DFT results

AgBiS2 (R-3m) by r2SCAN+rVV10 => density 7.24 g/cm³, energy above competing phases -3 meV/atom, cohesive energy 3.30 eV/atom; vs measured: AgBiS2 (matildite, P-3m1): density = 7.07 g/cm³
nickeline (NiAs) (P63/mmc) by DFT (PBEsol) => lowest optical phonon at the zone centre (negative if imaginary) 113.3 cm⁻¹
tetragonal CsSnICl<sub>2</sub> (P4/mmm) by HSE06@PBE => calculated band gap 0.88 eV
tetragonal HfNbC<sub>2</sub> (P4/mmm) by DFT (PBEsol) => formation energy -0.82 eV per atom
CsKCuP (Ama2) by DFT (r2SCAN) => formation energy -0.39 eV per atom
cubic ReO<sub>3</sub>, at 15 GPa by DFT (PBEsol) => density of states within about 0.2 eV of the Fermi level 0.201 states/eV per atom, mean Fermi velocity 9.280 10⁵ m/s, shear modulus (Hill average) 139.5 GPa, Young's modulus (Hill average) 366.2 GPa, elastic constant C11 819.5 GPa, elastic constant C12 79.04 GPa; vs measured: ReO3 (ReO3 type, Pm-3m) at ambient pressure: C11 = 570 GPa (single crystal, 303 K, free vibration resonance), C12 = 7 GPa (single crystal, 303 K, free vibration resonance); ReO3 (cubic, Pm-3m) at ambient pressure: shear modulus = 110.4 GPa (300 K, Hill average from single-crystal elastic constants, ultrasonic pulse)
Hf3TiNi4Sn4 (P-43m) by DFT (PBEsol) => bulk modulus 139 GPa
Tl3ScF6 (C2/m), no spin by DFT (r2SCAN) => volume 18.9 Å³ per atom
rhombohedral Sb<sub>2</sub>Se<sub>2</sub>Te (R3m), 2D slab, 1 layer by SevenNet-l3i5+D3(BJ) (machine-learned potential) => cleavage energy 0.45 J/m²
monoclinic KNa<sub>7</sub>Be<sub>4</sub>I<sub>16</sub> (Pm) by r2SCAN+rVV10 => formation energy -1.12 eV per atom
Cu2BeZn (Fm-3m) by r2SCAN, for the best-conducting or the mean polarisation => energy of the lowest plasmon for the best-conducting or the mean polarisation 2.89 eV
tetragonal Li<sub>7</sub>TbCd<sub>2</sub> (P4/mmm) by DFT (r2SCAN) (remark: 4f levels left out) => calculated band gap 0.00 eV
orthorhombic Li<sub>2</sub>CrO<sub>3</sub> (Cmc2<sub>1</sub>) by r2SCAN+U => magnetic moment 0.33 μB per atom
NaTaWO6 (R3) by DFT (r2SCAN) => density 7.05 g/cm³, energy above competing phases 20 meV/atom, cohesive energy 6.41 eV/atom
tetragonal Pt<sub>2</sub>Si, +2.25% shear strain between [100] and [001] by DFT (r2SCAN) => lowest optical phonon at the zone centre (negative if imaginary) 137.1 cm⁻¹
orthorhombic TlBiO<sub>2</sub>Cl<sub>2</sub> (Pmmn) by DFT (r2SCAN) => formation energy -1.11 eV per atom